DFT results

With HSE06 + SOC, we obtain for holes in orthorhombic ordered In$_{1.5}$Al$_{0.5}$F$_3$ [Fmmm, No. 69] a highest power factor over relaxation time (300 K) of 12 ×10¹⁰ W/(m K² s), a highest power factor over relaxation time (600 K) of 24 ×10¹⁰ W/(m K² s) and a highest power factor over relaxation time (900 K) of 37 ×10¹⁰ W/(m K² s).
Calculations on trigonal Ge$_4$Ni$_4$Pt$_3$ [P3m1, No. 156] (+0.8% axial strain in the [0001] direction) with r²SCAN yield a lattice constant a of 3.946 Å, a lattice constant c of 11.60 Å, a density of 11.79 g/cm³, a mean distance to the nearest neighbour of 2.403 Å, a shortest distance from Pt to its first shell of neighbours of 2.422 Å and a longest distance from Pt to its first shell of neighbours of 2.920 Å.
Calculations on Pt2Pd3 [I4/mmm] (+1.5% biaxial strain in the (110) plane, other dimensions held) with EAM (force field) yield a lowest optical phonon at the zone centre (negative if imaginary) of 54.60 cm⁻¹.
With r²SCAN+rVV10, we obtain for monoclinic C$_7$H$_9$NO [P2$_1$/c, No. 14] a field gradient Vzz (O) of 14.4 ×10²¹ V/m², a field gradient's asymmetry (O) of 0.65, a quadrupole coupling size (O) of 8.91 MHz, a highest NQR line (O) of 2.50 MHz, a field gradient Vzz (N) of -7.35 ×10²¹ V/m² and a field gradient's asymmetry (N) of 0.35.